Computed values

- Ca2MgSbBi in Cmc21: WC unit-cell volume 590.6 Å³, number of atoms in the cell 20